Computed values

Crystal; Symmetry; Method; Remark; Electrons' part of the Pockels coefficient (r42) [pm/V]; Electrons' part of the Pockels coefficient (r23) [pm/V]; Electrons' part of the Pockels coefficient (r11) [pm/V]; Electrons' part of the Pockels coefficient (r31) [pm/V]; Electrons' part of the Pockels coefficient (r53) [pm/V]; Electrons' part of the Pockels coefficient (r21) [pm/V]
CdMgO₂; Cm; r2SCAN; signs depend on the cell's orientation; 2.79; 2.77; -2.29; 1.06; 1.07; 0.78